Simulation summary

| Crystal | Theory | Remark | Result |
|---|---|---|---|
| I4$_1$/a SrAu$_2$O$_4$(101) with an I4/mmm Bi$_2$O$_2$Se(112) overlayer | r2SCAN+rVV10 with HSE06 band edges | - | valence offset (film less substrate) 1.21 eV |
| Pm-3m Ca3BiN(110) on Pbam Ca2SnO4(101) | r2SCAN+rVV10 with HSE06 band edges | - | valence offset (film less substrate) 4.27 eV; conduction offset (film less substrate) 0.51 eV |
| Fd$\bar{3}$m Ge(100) with a Cmc2$_1$ Cs$_2$Se$_3$(010) overlayer, fit 2 | r2SCAN+rVV10 with HSE06 band edges | - | valence offset (film less substrate) -0.671 eV; conduction offset (film less substrate) 0.297 eV |
| F-43m ZnS(110) on P-4m2 InGaP2(001) [zincblende (100)] | r2SCAN+rVV10 with HSE06 band edges | - | valence offset (film less substrate) -0.867 eV; conduction offset (film less substrate) 0.757 eV |
| Pbam Bi2Al4O9(010) on F-43m GaP(110) | r2SCAN+rVV10 with HSE06 band edges | - | valence offset (film less substrate) -1.98 eV; conduction offset (film less substrate) -0.33 eV |
| P4/nmm TmOI(001) on F-43m InP(100) | r2SCAN+rVV10 with HSE06 band edges | 4f levels left out | valence offset (film less substrate) -1.54 eV; conduction offset (film less substrate) 1.09 eV |
| P$\bar{3}$m1 SrZn$_2$As$_2$(10$\bar{1}$1) with an Amm2 BaTiO$_3$(100) overlayer | r2SCAN+rVV10 with HSE06 band edges | - | valence offset (film less substrate) -3.55 eV; conduction offset (film less substrate) -1.12 eV |
| Fm$\bar{3}$m ZrO$_2$(111) with an I4/mcm KN$_3$(100) overlayer | r2SCAN+rVV10 with HSE06 band edges | - | valence offset (film less substrate) 0.39 eV; conduction offset (film less substrate) 0.91 eV |
| C2/c SrAl$_4$O$_7$(110) with a R3m Sb$_2$TeSe$_2$(0001) overlayer, fit 2 | r2SCAN+rVV10 with HSE06 band edges | - | valence offset (film less substrate) 1.94 eV; conduction offset (film less substrate) -3.15 eV |
| Pbam PbZrO$_3$(011) with a Pna2$_1$ BeSiN$_2$(100) overlayer | r2SCAN+rVV10 with HSE06 band edges | - | valence offset (film less substrate) -0.245 eV; conduction offset (film less substrate) 2.72 eV |
| R-3m MgCN2(01-12) on Pnma Ca2SiO4(100) | r2SCAN+rVV10 with HSE06 band edges | - | valence offset (film less substrate) 1.60 eV; conduction offset (film less substrate) 0.700 eV |
| P2$_1$/c As$_2$Se$_3$(010) with a R$\bar{3}$m KNdS$_2$(10$\bar{1}$4) overlayer | r2SCAN+rVV10 with HSE06 band edges | 4f levels left out | valence offset (film less substrate) -0.19 eV; conduction offset (film less substrate) 0.92 eV |
| P$\bar{4}$m2 InGaP$_2$(100) [zincblende (110)] with a P$\bar{4}$m2 AlGaAs$_2$(112) [zincblende (110)] overlayer, fit 4 | r2SCAN+rVV10 | not checked against measurements | valence offset (film less substrate) 0.07 eV; conduction offset (film less substrate) 0.06 eV |
| F$\bar{4}$3m AlSb(110) with a F$\bar{4}$3m CuI(110) overlayer | HSE06 hybrid DFT | not checked against measurements | valence offset (film less substrate) -0.56 eV; conduction offset (film less substrate) 0.43 eV |
| Fm$\bar{3}$m K$_2$PdCl$_6$(110) with a P4$_2$/mcm AgTaF$_6$(110) overlayer | r2SCAN+rVV10 with HSE06 band edges | - | valence offset (film less substrate) 0.11 eV; conduction offset (film less substrate) 3.17 eV |
| R$\bar{3}$c CaCO$_3$(10$\bar{1}$4) with an I4/mmm Ba$_4$As$_2$O(001) overlayer | r2SCAN+rVV10 with HSE06 band edges | - | valence offset (film less substrate) 3.60 eV; conduction offset (film less substrate) -2.40 eV |
| Fd$\bar{3}$m Si(110) with an I4$_1$/a CaWO$_4$(001) overlayer, fit 3 | r2SCAN+rVV10 with HSE06 band edges | - | valence offset (film less substrate) -3.91 eV; conduction offset (film less substrate) 0.554 eV |
| P6$_3$/mmc Mg$_3$BN$_3$(10$\bar{1}$2) with a Pnma GeS(100) overlayer | r2SCAN+rVV10 with HSE06 band edges | - | valence offset (film less substrate) 0.72 eV; conduction offset (film less substrate) -0.17 eV |
| P2$_1$/c Ba$_2$TiO$_4$(001) with a Pnma CuSbS$_2$(001) overlayer | r2SCAN+rVV10 with HSE06 band edges | - | valence offset (film less substrate) 0.943 eV; conduction offset (film less substrate) -3.18 eV |
| Fd$\bar{3}$m Si(110) with a R$\bar{3}$m Cs$_2$O(10$\bar{1}$4) overlayer, fit 4 | r2SCAN+rVV10 with HSE06 band edges | - | valence offset (film less substrate) -0.274 eV; conduction offset (film less substrate) 0.877 eV |
| Fm$\bar{3}$m NaCl(100) with a R$\bar{3}$m NaRhO$_2$(10$\bar{1}$4) overlayer | r2SCAN+rVV10 with HSE06 band edges | - | valence offset (film less substrate) 2.98 eV; conduction offset (film less substrate) -0.456 eV |
| R-3c TeO3(0001) on P42/mbc SeO2(100) | r2SCAN+rVV10 with HSE06 band edges | - | valence offset (film less substrate) -2.18 eV; conduction offset (film less substrate) -4.05 eV |
| P$\bar{4}$m2 AlGaAs$_2$(100) [zincblende (110)] with a P6$_3$/mmc K$_3$P(10$\bar{1}$0) overlayer | r2SCAN+rVV10 with HSE06 band edges | - | valence offset (film less substrate) 0.44 eV; conduction offset (film less substrate) -0.44 eV |
| P4/nmm LaSF(101) with a F$\bar{4}$3m CdS(110) overlayer, fit 4 | r2SCAN+rVV10 with HSE06 band edges | - | valence offset (film less substrate) 0.179 eV; conduction offset (film less substrate) -0.0642 eV |